compound & space group & system & theory & remark & result \\
\hline
BiSbS$_3$ & Pnma & - & r2SCAN shifted to the HSE06 gap with spin–orbit coupling & - & refractive index for 589 nm light polarised parallel to the a-axis 3.79; refractive index along the b axis at 589 nm 4.84; refractive index for 589 nm light polarised parallel to the c-axis 4.58 \\
Be$_2$SnSiAs$_4$ & I$\bar{4}$ & under biaxial strain of -0.8% in the (110) plane & DFT-HSE06 & - & lowest optical phonon frequency at Γ (imaginary shown as negative) 99.98 1/cm \\
Pt$_2$CuLi & Fm$\bar{3}$m & with the lattice vectors of Pt$_2$CuZn & HSEsol & - & D(E) averaged from about 0.2 eV below to about 0.2 eV above E$_F$ 0.390 states/eV per atom; ⟨v$_F$⟩ 6.243 10⁵ m/s \\
amorphous Ga-Ge-In-Zn-O (cation ratio Ga:Ge:In:Zn = 29:29:29:13) & - & - & r2SCAN+rVV10 & a learned potential made the glass; this method failed its lab check; its conductivities tend to be low & thermal conductivity (Allen-Feldman, 600 K) 0.796 W m⁻¹ K⁻¹ \\